Computed values

At the r2SCAN+rVV10 level, La3BiNTe (P21/m) shows an absolute value of the nuclear quadrupole coupling constant of nitrogen of 0.550 MHz, a highest pure quadrupole resonance frequency of nitrogen of 0.465 MHz, a zz component of the Te electric-field-gradient tensor in its principal axis system of -3.35 ×10²¹ V/m² and an EFG asymmetry parameter η at the Te site of 0.43. According to DFT-r2SCAN, CaNiRh2C (P4/mmm) has an absolute value of the nuclear quadrupole coupling constant of nickel of 21.6 MHz, a highest pure quadrupole resonance frequency of nickel of 10.8 MHz, a zz component of the Rh electric-field-gradient tensor in its principal axis system of -1.02 ×10²¹ V/m², an EFG asymmetry parameter η at the Rh site of 0.27, a zz component of the C electric-field-gradient tensor in its principal axis system of 0.21 ×10²¹ V/m² and an EFG asymmetry parameter η at the C site of 0.00. At the r2SCAN+rVV10 level, C14H13NO (Pc) shows an absolute value of the nuclear quadrupole coupling constant of nitrogen of 3.74 MHz and a highest pure quadrupole resonance frequency of nitrogen of 3.07 MHz. According to DFT-r2SCAN, BaMg2ZnGe (I4mm) has an absolute value of the nuclear quadrupole coupling constant of magnesium of 4.34 MHz, a highest pure quadrupole resonance frequency of magnesium of 1.28 MHz, a zz component of the Zn electric-field-gradient tensor in its principal axis system of -3.36 ×10²¹ V/m², an EFG asymmetry parameter η at the Zn site of 0.00, an absolute value of the nuclear quadrupole coupling constant of zinc of 9.92 MHz and a highest pure quadrupole resonance frequency of zinc of 2.98 MHz. According to r2SCAN+U, CaNiTi(PO4)3 (R3c) has an absolute value of the nuclear quadrupole coupling constant of nickel of 1.03 MHz, a highest pure quadrupole resonance frequency of nickel of 0.516 MHz, a zz component of the Ti electric-field-gradient tensor in its principal axis system of -0.14 ×10²¹ V/m², an EFG asymmetry parameter η at the Ti site of 0.00, an absolute value of the nuclear quadrupole coupling constant of titanium of 0.835 MHz and a highest pure quadrupole resonance frequency of titanium of 0.179 MHz. At the r2SCAN+rVV10 level, CsK2Sb2Br9 (P-3m1) shows an absolute value of the nuclear quadrupole coupling constant of potassium of 0.061 MHz, a highest pure quadrupole resonance frequency of potassium of 0.030 MHz, a zz component of the Sb electric-field-gradient tensor in its principal axis system of -3.90 ×10²¹ V/m², an EFG asymmetry parameter η at the Sb site of 0.00, an absolute value of the nuclear quadrupole coupling constant of antimony of 51.2 MHz and a highest pure quadrupole resonance frequency of antimony of 15.3 MHz. According to DFT-r2SCAN, ZrTi2Au6 (C2/m) has an absolute value of the nuclear quadrupole coupling constant of titanium of 9.27 MHz and a highest pure quadrupole resonance frequency of titanium of 1.77 MHz. At the DFT-r2SCAN level, Pd2OCl2 (palladium(II) oxychloride) (I41/amd) shows an absolute value of the nuclear quadrupole coupling constant of chlorine of 35.6 MHz and a highest pure quadrupole resonance frequency of chlorine of 17.8 MHz. According to DFT-r2SCAN, ScNi2B2 (C2/c) has an absolute value of the nuclear quadrupole coupling constant of nickel of 9.34 MHz, a highest pure quadrupole resonance frequency of nickel of 5.39 MHz, a zz component of the B electric-field-gradient tensor in its principal axis system of 0.96 ×10²¹ V/m², an EFG asymmetry parameter η at the B site of 0.60, an absolute value of the nuclear quadrupole coupling constant of boron of 0.943 MHz and a highest pure quadrupole resonance frequency of boron of 0.499 MHz. At the DFT-r2SCAN level, MgZr2Ti (P4/mmm) shows an absolute value of the nuclear quadrupole coupling constant of zirconium of 16.5 MHz, a highest pure quadrupole resonance frequency of zirconium of 4.96 MHz, a zz component of the Ti electric-field-gradient tensor in its principal axis system of -0.08 ×10²¹ V/m², an EFG asymmetry parameter η at the Ti site of 0.00, an absolute value of the nuclear quadrupole coupling constant of titanium of 0.458 MHz and a highest pure quadrupole resonance frequency of titanium of 0.098 MHz. At the r2SCAN+rVV10 level, NaH2AsO4·H2O (P21/m) shows an absolute value of the nuclear quadrupole coupling constant of arsenic of 71.8 MHz and a highest pure quadrupole resonance frequency of arsenic of 36.8 MHz. According to r2SCAN+rVV10, La2IrCl (R-3m) has an absolute value of the nuclear quadrupole coupling constant of chlorine of 0.382 MHz and a highest pure quadrupole resonance frequency of chlorine of 0.191 MHz. At the r2SCAN+rVV10 level, Cs2HfBrCl5 (I4mm) shows an absolute value of the nuclear quadrupole coupling constant of hafnium of 351 MHz, a highest pure quadrupole resonance frequency of hafnium of 75.3 MHz, a zz component of the Br electric-field-gradient tensor in its principal axis system of 12.5 ×10²¹ V/m², an EFG asymmetry parameter η at the Br site of 0.00, an absolute value of the nuclear quadrupole coupling constant of bromine of 93.6 MHz and a highest pure quadrupole resonance frequency of bromine of 46.8 MHz. At the DFT-r2SCAN level, Ba2Pd4CuGe3 (P-4m2) shows an absolute value of the nuclear quadrupole coupling constant of copper of 12.6 MHz and a highest pure quadrupole resonance frequency of copper of 6.31 MHz. At the DFT-r2SCAN level, RbOs2O6 beta-pyrochlore shows an absolute value of the nuclear quadrupole coupling constant of oxygen of 4.53 MHz and a highest pure quadrupole resonance frequency of oxygen of 1.33 MHz. According to DFT-r2SCAN, Y3RhIn3Ge2 (P-62m) has an absolute value of the nuclear quadrupole coupling constant of indium of 293 MHz, a highest pure quadrupole resonance frequency of indium of 48.5 MHz, a zz component of the Ge electric-field-gradient tensor in its principal axis system of -9.63 ×10²¹ V/m², an EFG asymmetry parameter η at the Ge site of 0.00, an absolute value of the nuclear quadrupole coupling constant of germanium of 45.6 MHz and a highest pure quadrupole resonance frequency of germanium of 7.61 MHz.